Calculated properties

At the HSE06 level, Sc2CaO4 in Fd-3m shows a calculated energy gap of 5.57 eV.
According to HSE06, PuCe3O4Cl4 in P4mm has a calculated energy gap of 2.59 eV.